MoS2 (P-6m2) by r²SCAN+rVV10 → electron affinity of the monolayer 4.40 eV, layer thickness between outermost atomic planes 3.11 Å, layer strain upon isolation from the bulk 0.0 %, repeat distance per layer in the bulk 6.41 Å, minimum interatomic separation between neighbouring layers 3.61 Å
MoPdPt (Pnma) by r2SCAN meta-GGA → magnitude of CQ(Pd) 51.9 MHz, highest nuclear quadrupole resonance frequency of palladium 15.4 MHz
Co3CuAl4 (P4/mmm), Ge substituting for Al (13-fold site), 1 in 16 by MACE-MPA-0 (machine-learned potential) → ΔE_sub 1.06 eV
CoPt5Si3 (I-4m2) by r2SCAN meta-GGA → formation enthalpy -0.69 eV per atom